Computed values

Task: estimate the r²SCAN-L result for orthorhombic Zn2InNO2 [Cmc21].
Answer: cell volume V (Z = 4) 317.9 Å³

Task: estimate the GGA-PBEsol result for monoclinic BeZn3Te3S [Cm].
Answer: cell volume V (Z = 2) 382.9 Å³ and volume per atom 23.93 Å³

Q: What does r²SCAN give for Fe2AlB2 MAB phase?
A: The cell volume V (10 atoms) is 90.60 Å³ and the volume per atom is 9.060 Å³.

Q: What does r²SCAN+rVV10 give for triclinic S3O8 [P1]?
A: The cell volume V (11 atoms) is 157.0 Å³.

Task: estimate the r²SCAN result for tetragonal Cu2BeGeS4 [I-42m].
Answer: cell volume V (16 atoms) 274.2 Å³

Q: What does r²SCAN give for Ba3Tb8HgPd4O20 [I4/m]?
A: The cell volume V is 999.4 Å³ and the number of atoms in the cell is 72.

Q: What does vdW-DF-cx give for orthorhombic ScIn2AlN4 [Cmmm]?
A: The cell volume V is 184.1 Å³ and the number of atoms in the cell is 16.

Task: estimate the PET-OMat-S (machine-learned potential) result for MnPb [P213].
Answer: cell volume V (Z = 4) 171.0 Å³

Task: estimate the r²SCAN result for cubic Sc3Sn [Pm-3m].
Answer: cell volume V 91.96 Å³ and number of formula units Z 1

Task: estimate the SevenNet-l3i5 (machine-learned potential) result for face-centered cubic Ru.
Answer: cell volume V 55.91 Å³ and number of atoms in the cell 4

Task: estimate the GGA-PBEsol result for trigonal MgHg7O8 [P3m1].
Answer: cell volume V 264.2 Å³, number of formula units Z 1 and volume per atom 16.51 Å³

Task: estimate the r²SCAN result for rhombohedral Ca3Pt8Au [R3m].
Answer: cell volume V (hexagonal axes) 655.9 Å³, number of formula units Z 3 and volume per atom 18.22 Å³